Compound & Space group & System & Theory & Remark & Highest zone-center phonon [cm⁻¹] \\
\hline
tetragonal Hf$_3$Ru$_2$Pd & P4/mmm & - & PBEsol & without LO-TO splitting & 192 \\
AgBS2 & C2/c & -3% biaxial strain in the (001) plane & HSE06+D3 & without LO-TO splitting & 857 \\
trigonal CdGeTe & P3m1 & - & LDA & without LO-TO splitting & 154 \\
AgAlTe2 & Pmn21 & +1.6% biaxial strain in the (100) plane, other dimensions held & PBEsol & without LO-TO splitting & 338 \\
monoclinic ScBiSe$_3$ & P2$_1$/m & - & r2SCAN & without LO-TO splitting & 273 \\
rhombohedral CsTlBa$_2$Br$_6$ & R3 & - & PBEsol & without LO-TO splitting & 134 \\
Ti3MnFe2 & P4/mmm & - & PET-OMat-S (machine-learned potential) & without LO-TO splitting & 357 \\
rhombohedral VTiCN & R3m & at a pressure of 7.5 GPa & LDA & without LO-TO splitting & 753 \\